DFT results

Formula & Space group & Functional & Elastic constant C44 [GPa] & Elastic constant C55 [GPa] & Elastic constant C66 [GPa] \\
\hline
Sr2CaO3 & #70 & r²SCAN & 60.6 & 69.9 & 61.5 \\